Simulation summary

HSE06 hybrid DFT run on Y3RuO6 in R-3 finished: high-frequency relative permittivity = 4.61, n = 2.15, optical birefringence = 0.148, sub-bandgap reflectance = 0.133, electronic polarizability α_e = 17.0 Å³ per formula unit
r2SCAN and r2SCAN+rVV10 run on rhombohedral ZnK4P2 in R-3m finished: high-frequency relative permittivity = 4.24, ε_ionic = 3.39, n = 2.06, optical birefringence = 0.320, sub-bandgap reflectance = 0.120, electronic polarizability α_e = 29.1 Å³ per formula unit
HSE06 hybrid DFT run on triclinic TeSe3O in P1 finished: high-frequency relative permittivity = 7.94, n = 2.82, optical birefringence = 0.597, sub-bandgap reflectance = 0.227, electronic polarizability α_e = 21.3 Å³ per formula unit
r2SCAN+rVV10 and HSE06 run on C10H10Br4MnN2 in C2/c finished: high-frequency relative permittivity = 3.49, ε_ionic = 2.84, n = 1.87, optical birefringence = 0.246, sub-bandgap reflectance = 0.092, electronic polarizability α_e = 35.8 Å³ per formula unit
HSE06 hybrid DFT run on rhombohedral CsUO11N3 in R-3c finished: high-frequency relative permittivity = 2.33, n = 1.53, optical birefringence = 0.143, sub-bandgap reflectance = 0.044, electronic polarizability α_e = 19.4 Å³ per formula unit
HSE06 hybrid DFT run on half-Heusler BiNiY finished: high-frequency relative permittivity = 17.5, n = 4.19, optical birefringence = 0.000, sub-bandgap reflectance = 0.377, electronic polarizability α_e = 13.6 Å³ per formula unit
HSE06 hybrid DFT run on monoclinic Nb3KO8 in P21/c finished: high-frequency relative permittivity = 4.27, wavenumber of the lowest optical phonon at the Γ point = 41 cm⁻¹, top of the phonon spectrum at Γ with the LO–TO correction applied = 946 cm⁻¹
r2SCAN meta-GGA run on trigonal AlAgS2 in P3m1 finished: high-frequency relative permittivity = 6.81, ε_ionic = 18.3, n = 2.61, optical birefringence = 0.193, sub-bandgap reflectance = 0.199, electronic polarizability α_e = 11.6 Å³ per formula unit [experiment: AlAgS2 (chalcopyrite, I-42d): refractive index 2.3]
HSE06 hybrid DFT run on Ca4PtO6 in R-3c finished: high-frequency relative permittivity = 4.05, n = 2.01, optical birefringence = 0.062, sub-bandgap reflectance = 0.113, electronic polarizability α_e = 16.9 Å³ per formula unit
r2SCAN and r2SCAN+rVV10 run on AlSiSe in R-3m finished: high-frequency relative permittivity = 7.05, ε_ionic = 1.54, n = 2.66, optical birefringence = 0.369, sub-bandgap reflectance = 0.205, electronic polarizability α_e = 11.2 Å³ per formula unit
r2SCAN+rVV10 and HSE06 run on monoclinic PuSO7Te in P21/c finished: high-frequency relative permittivity = 3.92, ε_ionic = 8.52, n = 1.98, optical birefringence = 0.213, sub-bandgap reflectance = 0.108, electronic polarizability α_e = 15.3 Å³ per formula unit
HSE06 hybrid DFT run on monoclinic Ga3LaCaS7 in P21 finished: high-frequency relative permittivity = 5.02, n = 2.24, optical birefringence = 0.053, sub-bandgap reflectance = 0.147, electronic polarizability α_e = 39.3 Å³ per formula unit
HSE06 hybrid DFT run on LaSb3O9 in Cmcm finished: high-frequency relative permittivity = 3.73, n = 1.93, optical birefringence = 0.052, sub-bandgap reflectance = 0.101, electronic polarizability α_e = 19.6 Å³ per formula unit
HSE06 hybrid DFT run on monoclinic V3SrO8 in C2/m finished: high-frequency relative permittivity = 4.12, n = 2.03, optical birefringence = 0.194, sub-bandgap reflectance = 0.115, electronic polarizability α_e = 20.6 Å³ per formula unit
r2SCAN meta-GGA run on orthorhombic Ga2CaS4 in Fddd finished: high-frequency relative permittivity = 5.19, ε_ionic = 5.11, n = 2.28, optical birefringence = 0.234, sub-bandgap reflectance = 0.152, electronic polarizability α_e = 21.5 Å³ per formula unit
HSE06 hybrid DFT run on rhombohedral La2CaGeO6 in R-3 finished: high-frequency relative permittivity = 4.08, n = 2.02, optical birefringence = 0.058, sub-bandgap reflectance = 0.114, electronic polarizability α_e = 15.9 Å³ per formula unit